{"formula": "trigonal Sn2GeS2Se4", "sg": "P3m1", "xc": "HSE06+D3(BJ)", "conventional cell volume [Å³]": 203.3, "number of atoms in the cell": 9}
{"formula": "cubic Hf3ZrO", "sg": "Pm-3m", "xc": "LDA", "conventional cell volume [Å³]": 86.10, "number of atoms in the cell": 5}
{"formula": "Pb3S2Se", "sg": "C2/c", "xc": "PET-MAD-S 1.6 (machine-learned potential)", "conventional cell volume [Å³]": 664.3, "number of formula units Z": 4}
{"formula": "orthorhombic TiVW2N2", "sg": "C222_1", "xc": "LDA", "conventional cell volume [Å³]": 267.6, "number of atoms in the cell": 24}
{"formula": "As4Se3SBr4", "sg": "Cm", "xc": "HSE06+D3", "conventional cell volume [Å³]": 663.6, "number of formula units Z": 2}
{"formula": "tetragonal Ba4SrTe5", "sg": "I4/mmm", "xc": "rev-vdW-DF2", "conventional cell volume [Å³]": 843.9, "number of formula units Z": 2}
{"formula": "tetragonal Rh4AuMg3", "sg": "P4/mmm", "xc": "r²SCAN", "conventional cell volume (8 atoms) [Å³]": 119.8}
{"formula": "Y4ZnBi", "sg": "F-43m", "xc": "r²SCAN", "conventional cell volume (Z = 16) [Å³]": 2761, "volume per atom [Å³]": 28.76}
{"formula": "Cs2CuAuI6", "sg": "I4/mmm", "xc": "HSE06", "conventional cell volume [Å³]": 865.7, "number of atoms in the cell": 20}
{"formula": "rhombohedral Ba2AuP", "sg": "R-3m", "xc": "PBEsol", "conventional cell volume (hexagonal axes) [Å³]": 416.6, "number of formula units Z": 3}
{"formula": "monoclinic tin", "sg": "C2/m", "xc": "HSE06", "conventional cell volume [Å³]": 585.8, "number of atoms in the cell": 16, "volume per atom [Å³]": 36.62}
{"formula": "monoclinic Ag2NiSn", "sg": "Pm", "xc": "PW91", "conventional cell volume [Å³]": 139.8, "number of atoms in the cell": 8, "volume per atom [Å³]": 17.48}
{"formula": "Zr2N2O", "sg": "I4/mmm", "xc": "SCAN+rVV10", "conventional cell volume [Å³]": 177.0, "number of atoms in the cell": 10}
{"formula": "monoclinic MnC4O5N", "sg": "C2/c", "xc": "r2SCAN+rVV10", "conventional cell volume [Å³]": 641.5, "number of atoms in the cell": 44}
{"formula": "Ba2CuOsO6", "sg": "I4/m", "xc": "r²SCAN", "conventional cell volume [Å³]": 268.0, "number of atoms in the cell": 20}
{"formula": "CuAlGeSe4", "sg": "I-4", "xc": "PET-MAD-S 1.6 (machine-learned potential)", "conventional cell volume [Å³]": 328.6, "number of formula units Z": 2}